Mn13Al4Sb2Si2O28 (No. 12) / r²SCAN+U / net μ_spin (SOC) 5.00 μB per formula unit
Ba5SrPt4 (No. 12) / r2SCAN / net μ_spin (SOC) 0.60 μB per formula unit